Simulation summary

Q: What does HSE06 hybrid DFT give for a substitutionally disordered alloy of SrInYO4 in Pnma?
A: The calculated Eg (with SOC) is 4.47 eV.